Simulation summary

| Compound | Space group | Theory | Result |
|---|---|---|---|
| cubic ZnO (zinc oxide) | F-43m | DFT (PBE) | volume of the unit cell 99.18 Å³; number of formula units Z 4 |
| orthorhombic Mg2CdSc6Hg3 | Cmmm | r2SCAN meta-GGA | volume of the unit cell 524.9 Å³; number of formula units Z 2 |
| rhombohedral Sr2SeI2 | R-3m | SevenNet-0+D3(BJ) (machine-learned potential) | volume of the unit cell (hexagonal axes, Z = 3) 568.5 Å³ |
| triclinic Rb2PbO2 | P-1 | r2SCAN+rVV10 | volume of the unit cell (Z = 4) 487.2 Å³ |